Calculated properties

Compound; Space group; System; Method; Remark; Result
Hf3Al2; P42/mnm; -; r²SCAN; -; "lightness in the CIE L*a*b* color space 73; CIE 1976 a* coordinate 3; CIE 1976 b* coordinate 6; C* value in CIELAB color space 6"
Ru2CoNiAl4(100) slab; I4/mmm; 4.2 Å film; SevenNet-l3i5 (machine-learned potential); -; surface formation energy 1.96 J m⁻²
NaRhS2; R-3m; -; DD-r2SCANH with spin-orbit coupling; -; calculated energy gap 1.93 eV
BaSiS3; C2/m; -; r²SCAN; -; "lowest zone-centre optic mode frequency (negative when imaginary) 56.00 cm⁻¹; relative permittivity εr (electronic contribution, averaged over directions) 4.567; long-wavelength refractive index n∞ averaged over polarisation directions 2.137"
Si2(CN2)N2; Aea2; B on C's site; HSE; further charges may be stable; "acceptor level (0/-1) above Ev 1.65 eV; acceptor level (0/-1) below Ec 4.15 eV"
ordered MgSe0.8S0.2; Cmc21; wavelength: 355, thickness: 2000, diameter: 80, bias: 5, gap: HSE06, bands: semilocal; AMSET (on r2SCAN's bands); -; "electron mobility in the photodiode 166.4 cm²/(V s); hole mobility in the photodiode 9.2 cm²/(V s)"
Cu2Au6In; C2/m; -; r²SCAN; -; "Bader partial charge averaged over Cu sites 0.35 e; Bader partial charge averaged over Au sites -0.26 e; Bader partial charge averaged over In sites 0.85 e"
C2BrNO; P-1; at 3 GPa; HSE06+D3; -; calculated direct band gap 3.883 eV